Simulation summary

Electrons in Ca2Sb2O2Se3 (C2/m) was studied in r2SCAN + spin-orbit coupling (remark: The undoped crystal's own electrons and holes change the coefficient by 10 μV/K or more up to 10¹⁸ per cm³ at 600 K and up to 10¹⁹ at 900 K, and the second set's often at heavier doping and lower temperature too. Those values hang on the gap, and on giving electrons and holes the same relaxation time. r2SCAN usually makes a gap too narrow. HSE06 gives these bands a gap of 0.63 eV), where its thermoelectric power at 600 K and a carrier density of 1e+18 cm⁻³ equals -321 μV/K, its thermoelectric power at 600 K and a carrier density of 1e+19 cm⁻³ equals -370 μV/K, its thermoelectric power at 600 K and a carrier density of 1e+20 cm⁻³ equals -196 μV/K and its thermoelectric power at 600 K and a carrier density of 1e+21 cm⁻³ equals -87 μV/K.